α-cristobalite-like carbon dioxide (P41212, tetragonal); PET-OMat-S (machine-learned potential); conventional cell volume (Z = 4) 93.84 Å³; volume per atom 7.820 Å³
Au2CuAl (I-4m2, tetragonal); GGA-PBE; unit-cell volume (Z = 2) 126.0 Å³
Ga5PAs2Sb2 (R3m, rhombohedral); r²SCAN; unit cell volume (hexagonal axes) 739.0 Å³; number of atoms in the cell 30
CeNiPaS4 (P-1, triclinic); r²SCAN; volume of the conventional unit cell (Z = 2) 298.2 Å³
Pd5SiSb (P4/mmm, tetragonal); r²SCAN; cell volume (7 atoms) 110.5 Å³
SrPt2GaAl (I-4m2, tetragonal); r²SCAN; volume of the conventional unit cell 199.3 Å³; number of formula units Z 2
Ga2At3 (I41/amd, tetragonal); r²SCAN; unit cell volume 757.0 Å³; number of atoms in the cell 20
K4NiP2S8 (P-1, triclinic); r²SCAN+rVV10; conventional cell volume (Z = 1) 374.8 Å³
divanadium carbide (V2C) (Pnma, orthorhombic); r²SCAN; volume of the conventional unit cell 129.2 Å³; number of atoms in the cell 12; volume per atom 10.77 Å³
lucabindiite (KAs4O6Cl); r²SCAN; volume of the conventional unit cell 213.6 Å³; number of atoms in the cell 12
CuAuNiSn2 (P3m1, trigonal); PET-OMat-S (machine-learned potential); cell volume V 90.38 Å³; number of atoms in the cell 5; volume per atom 18.08 Å³
LiDy2Pd5 (I4/mmm, tetragonal); r²SCAN; conventional cell volume (16 atoms) 271.5 Å³
Mg4SnSiO8 (F-43m); r²SCAN; cell volume V 581.2 Å³; number of formula units Z 4
Ta3GeN (Cmcm, orthorhombic); GGA-PBEsol; conventional cell volume (Z = 4) 282.3 Å³
C7H12ClO6P (P-1, triclinic); r²SCAN+rVV10; conventional cell volume 488.2 Å³; number of atoms in the cell 54
Fe3C2 (I4/mmm, tetragonal); MACE-MPA-0 (machine-learned potential); cell volume 90.50 Å³; number of formula units Z 2
CuTiVS4 (Pmma, orthorhombic); r²SCAN; conventional cell volume 490.3 Å³; number of atoms in the cell 28
LaAuZn2In (F222); HSE; volume of the conventional unit cell (Z = 4) 435.5 Å³; volume per atom 21.77 Å³
TiVCN (P4/nmm, tetragonal); r²SCAN; unit-cell volume 74.08 Å³; number of atoms in the cell 8
BiOF (I4/m); GGA-PBE; unit cell volume (24 atoms) 504.2 Å³; volume per atom 21.01 Å³
Mg3ZnSe4 (Amm2, orthorhombic); vdW-DF2; unit-cell volume 436.3 Å³; number of formula units Z 2
Cs2Ga2GeAs4 (C2/c, monoclinic); r²SCAN; cell volume V (36 atoms) 1080 Å³
KNi2CrO6 (P-31m); r²SCAN+rVV10; unit cell volume 131.4 Å³; number of formula units Z 1
SnGe2N4 (P21/m, monoclinic); r²SCAN; unit cell volume 192.1 Å³; number of formula units Z 2
Ag2HgSiSeTe3 (P1, triclinic); GGA-PBEsol; cell volume V 461.8 Å³; number of atoms in the cell 16
La4OsBr4 (C2/c); r²SCAN; unit cell volume 1220 Å³; number of atoms in the cell 36
ClOF3 (Cm); r²SCAN; unit cell volume 150.7 Å³; number of atoms in the cell 10
Li3W4O12 (Im-3m); r²SCAN; unit-cell volume 453.9 Å³; number of atoms in the cell 38; volume per atom 11.95 Å³
Ni2GaS4 (Fd-3m); DFT-LDA; cell volume (Z = 8) 875.7 Å³
Li2Ti2MoOF14 (I41/a, tetragonal); r²SCAN+rVV10; cell volume V (160 atoms) 2006 Å³; volume per atom 12.54 Å³
FePt5 (P-62m); r²SCAN; unit cell volume (6 atoms) 89.84 Å³
Hf2Zr2S5Se3 (Cm, monoclinic); PET-OMAD-S+D3(BJ) (machine-learned potential); volume of the unit cell 511.0 Å³; number of atoms in the cell 24